DFT results

| formula | space group | case | functional | remark | result |
|---|---|---|---|---|---|
| CaPbSO6 | P312 | - | r2SCAN+rVV10 | doubtful | directionally averaged hole effective mass (harmonic mean) 4.521 m0 |
| film of Cu(100) on BaSnO<sub>3</sub>(100) | - | - | r2SCAN+rVV10 with HSE06 band edges | this method failed a lab check: a barrier's change between two metals on one substrate | n-type Schottky barrier height -0.412 eV; p-type Schottky barrier height 3.00 eV |
| CoAl6 | Cmcm | (100) surface, no spin | r²SCAN | - | γ<sub>surf</sub> 1.1 J/m2 |
| Ti6Rh7Al16 | Fm-3m | Cu substituting for Rh (site 1 of 2), 1 in 7 | HSE06 | doubtful: it includes the strain energy of another functional's geometry | energy of substitution 1.8 eV |